First-principles data

compound	space group	theory	result
NaMoRe2O6	P-1	r2SCAN+rVV10	formation energy -1.80 eV/atom
Rb3NaU3Se8	C2/m	r2SCAN+rVV10 shifted to the HSE06 gap	calculated onset above band gap 0.16 eV; onset of direct absorption at 10 per μm 2.42 eV; direct absorption at 589 nm 0.00 per μm; efficiency of an ideal solar cell 0.5 μm thick by direct absorption 13.4 %